DFT results

Within a dielectric-dependent hybrid + spin-orbit coupling, β-AlIn0.25Ga0.75O3/β-Al1.5In0.5O3 on β-Ga2O3(001) (remark: this method failed a lab check: barrier for holes) is found to have an E_v(β-AlIn0.25Ga0.75O3) - E_v(β-Al1.5In0.5O3) of 0.158 eV.